Calculated properties

Li6Mn2O5F2 [P1] / r²SCAN+U / energy above hull (E_hull) 85 meV per atom / ρ_calc 3.22 g/cm³
Y4Co7Si6 [Im-3m] / DFT-r2SCAN / net magnetic moment μ 0.03 μB/atom
MnGeTe4 [P2/m] / r²SCAN+rVV10 / magnitude of the spin contribution to the manganese magnetic moment in the presence of SOC 3.47 μ_B / net spin moment with SOC 2.92 μB per formula unit
LiAuI4 [P21/c] / DFT-HSE06 / calculated minimum direct band gap 1.33 eV / calculated SOC-corrected band gap 0.90 eV
Bi(0001) on an orthorhombic perovskite-structured SrHfO3(001) substrate / r²SCAN+rVV10 (remark: this method failed a lab check: a work of adhesion's change between two substrates) / work of separation W_sep 0.420 J/m² / work of adhesion (limited to the metal's work of cohesion) 0.416 J/m² / equilibrium contact angle 70.2 degrees
Nb3Ru [Immm] / PET-MAD-S 1.6 (machine-learned potential) / lowest optical phonon frequency at Γ (imaginary shown as negative) 142.6 cm-1
Mg3Co4Si4 [I-43m] / DFT-r2SCAN / reflectance at 450 nm 44 % / reflectance at 550 nm 45 % / reflectance at 633 nm 36 % / reflectance at 650 nm 35 %
SrSnSe2F [P4/nmm] / DFT-r2SCAN / color coordinate L* 52 / a* value -4 / b* -18 / C* 18
vanadium pentoxide [Cc], Si_V, at (0, 0.13, 0), Wyckoff 4a / r²SCAN with HSE06 band edges / no. of unpaired e⁻ (charge +1) 0.00 / no. of unpaired e⁻ (charge 0) 1 / no. of unpaired e⁻ (charge -1) 0.00
TlBa2LaSe4 [P2/m] / r²SCAN+rVV10 shifted to the HSE06 gap / refractive index for 589 nm light polarised at an angle of 31° to the a-axis 2.65 / n (E ∥ b, λ = 589 nm) 2.69 / refractive index (589 nm, 12° from c) 2.79
P63/mmc Ti3SiC2(0001) on Pmc21 InGaN2(100) [wurtzite (11-20)] / r²SCAN+rVV10 (remark: this method failed a lab check: work of separation) / work of separation W_sep 4.30 J/m²
CeGdCu2O2Te2 [P4mm] / DFT-r2SCAN / Vzz(Gd) 18.3 ×10²¹ V/m² / gadolinium electric field gradient (EFG) asymmetry parameter 0.07 / magnitude of the Gd quadrupole coupling constant 563 MHz / max. NQR freq. (Gd) 282 MHz / Vzz(Cu) -0.61 ×10²¹ V/m² / copper electric field gradient (EFG) asymmetry parameter 0.50
Rb2CuCl4 [Cmce] / r²SCAN+U+rVV10 / mean Cu spin magnetic moment including the spin polarization it induces 1 μ_B
SrAmO4 [Pbcm] / DFT-r2SCAN / ΔEf -2.62 eV atom⁻¹
C8H6Cl2CuN2 [C2/m] / r²SCAN+rVV10 / bulk modulus B 23 GPa
Mg2InNpO6 [R3] / DFT-r2SCAN / energy above hull (E_hull) 67 meV per atom / cohesion energy 5.47 eV atom⁻¹ / ρ_calc 6.81 g/cm³ / spin-orbit-corrected formation energy per atom -2.745 eV atom⁻¹
YCuO2(10-10) on top of ScAl3N4(010) [wurtzite (11-20)] / r²SCAN+rVV10 with HSE06 band edges / valence band discontinuity ΔEv (positive if higher in YCuO2) 0.05 eV / conduction band discontinuity ΔEc (positive if higher in YCuO2) -1.06 eV
YZr2N3 [I4/mmm], -1% isotropic strain within the (001) plane / DFT-HSE06 (remark: without LO-TO splitting) / highest phonon wavenumber at q = 0 (without LO–TO splitting) 513 cm-1
Y4SeTe5 [C2/m], +2.4% biaxial strain in the (010) plane / DFT-r2SCAN / volume 35.4 Å^3/atom
magnesium thiogallate [R-3m], T = 600 K / r²SCAN+rVV10 / frequency ω at which the normalized cumulative κL of 100 nm grains reaches 50% 87 cm-1 / frequency ω at which the normalized cumulative κL of 100 nm grains reaches 90% 141 cm-1
ThRuHg [Cmcm] / DFT-r2SCAN / color coordinate L* 78 / a* value 2 / b* -3 / C* 3
LiAg2PS4 [I-42m], F on S's site / r²SCAN with HSE06 band edges / ε(+1/-1) − Ev 1.26 eV / Ec − ε(+1/-1) 1.50 eV
Be2Zn3S5 [R3m] / DFT-PBEsol / ΔEf -0.89 eV atom⁻¹
LiSb3O8 [P21/c] / DFT-PBEsol / total (electronic + ionic) dielectric constant 12.8